Compound	Space group	Case	Method	Remark	Result
tetragonal MgAu14Al	P4/mmm	neutral vacancy on the Au sublattice (V(Au)) (site 3 of 5), supercell of 32 atoms	r2SCAN	-	avg. 1NN radial relaxation around the defect (+ outward, − inward) -0.051 Å; maximum atomic displacement in the host lattice 0.101 Å
triclinic In5GaSb6	P1	neutral vacancy on the Sb sublattice (V(Sb)) (site 3 of 3), supercell of 36 atoms	r2SCAN	-	avg. 1NN radial relaxation around the defect (+ outward, − inward) -0.504 Å; maximum atomic displacement in the host lattice 0.682 Å
triclinic VP2O7	P1	neutral vacancy on the O sublattice (v(O)) (site 2 of 4), supercell of 40 atoms	HSE06	-	avg. 1NN radial relaxation around the defect (+ outward, − inward) -0.314 Å; maximum atomic displacement in the host lattice 0.616 Å
rhombohedral TiCoPtGa	R3m	neutral vacancy on the Co sublattice (V(Co)), supercell of 32 atoms	PBEsol	-	avg. 1NN radial relaxation around the defect (+ outward, − inward) -0.028 Å; maximum atomic displacement in the host lattice 0.040 Å
rhombohedral FeCo4Ga3	R-3m	neutral vacancy on the Fe sublattice (V(Fe)), supercell of 32 atoms	PBEsol	-	avg. 1NN radial relaxation around the defect (+ outward, − inward) 0.018 Å; maximum atomic displacement in the host lattice 0.045 Å
cubic Hf6In2N	Fm-3m	neutral vacancy on the Hf sublattice (V(Hf)), supercell of 36 atoms	r2SCAN	-	avg. 1NN radial relaxation around the defect (+ outward, − inward) 0.193 Å; maximum atomic displacement in the host lattice 0.193 Å
monoclinic NbCl3Br	C2/m	neutral vacancy on the Cl sublattice (V(Cl)) (2-fold site), supercell of 30 atoms	r²SCAN+D3(BJ)	-	avg. 1NN radial relaxation around the defect (+ outward, − inward) 0.260 Å; maximum atomic displacement in the host lattice 0.427 Å
rhombohedral Hf2ZnC	R-3m	neutral vacancy on the C sublattice (V(C)), supercell of 28 atoms	r2SCAN	-	avg. 1NN radial relaxation around the defect (+ outward, − inward) 0.060 Å; maximum atomic displacement in the host lattice 0.060 Å
tetragonal Ba2Zn3In4Sn	P-4m2	neutral Zn-on-In antisite (Zn(In)) (site 2 of 3), supercell of 30 atoms	r2SCAN	-	avg. 1NN radial relaxation around the defect (+ outward, − inward) -0.118 Å; maximum atomic displacement in the host lattice 0.118 Å
tetragonal Nb3Mo2	I4/mmm	neutral vacancy on the Nb sublattice (V(Nb)) (14-fold site), supercell of 25 atoms	r2SCAN	doubtful: the result may have an error that comes from the set-up or the analysis	avg. 1NN radial relaxation around the defect (+ outward, − inward) -0.022 Å
monoclinic ordered Ga0.75Al0.25P0.25As0.75	Pc	neutral vacancy on the As sublattice (V(As)) (next to 2 Al and 2 Ga), supercell of 32 atoms	r2SCAN	-	avg. 1NN radial relaxation around the defect (+ outward, − inward) -0.093 Å; maximum atomic displacement in the host lattice 0.696 Å
Sn5Ge8Si	Cm	neutral Ge vacancy (site 6 of 8), 42-atom cell	PBEsol	-	avg. 1NN radial relaxation around the defect (+ outward, − inward) -0.530 Å; maximum atomic displacement in the host lattice 0.900 Å
rhombohedral MgSn2	R32	neutral Sn-on-Mg antisite (Sn(Mg)), supercell of 24 atoms	PBEsol	-	avg. 1NN radial relaxation around the defect (+ outward, − inward) 0.017 Å; maximum atomic displacement in the host lattice 0.121 Å
CoAu2CuSn4	P3m1	neutral Cu-on-Au antisite (next to 1 Au, 1 Cu and 6 Sn), 32-atom cell	r2SCAN	-	avg. 1NN radial relaxation around the defect (+ outward, − inward) -0.088 Å; maximum atomic displacement in the host lattice 0.117 Å
hexagonal Sr3Ca2Al5Sn	P-6m2	neutral vacancy on the Sr sublattice (V(Sr)) (5-fold site), supercell of 33 atoms	r2SCAN	-	avg. 1NN radial relaxation around the defect (+ outward, − inward) -0.121 Å; maximum atomic displacement in the host lattice 0.288 Å
YLF (LiYF4)	-	neutral Y-on-Li antisite (Y(Li)), supercell of 24 atoms	HSE06	-	avg. 1NN radial relaxation around the defect (+ outward, − inward) 0.021 Å; maximum atomic displacement in the host lattice 0.897 Å
cubic Ca3SbBr3	Pm-3m	neutral vacancy on the Sb sublattice (V(Sb)), supercell of 28 atoms	PBEsol	-	avg. 1NN radial relaxation around the defect (+ outward, − inward) -0.030 Å; maximum atomic displacement in the host lattice 0.057 Å
SrPdAuGa2	Cmme	neutral Pd vacancy, 30-atom cell	r2SCAN	-	avg. 1NN radial relaxation around the defect (+ outward, − inward) -0.173 Å; maximum atomic displacement in the host lattice 0.197 Å
SnGe5Si2	Pmm2	neutral Ge vacancy (next to 3 Ge and 1 Si), 32-atom cell	r2SCAN	-	avg. 1NN radial relaxation around the defect (+ outward, − inward) -0.252 Å; maximum atomic displacement in the host lattice 0.378 Å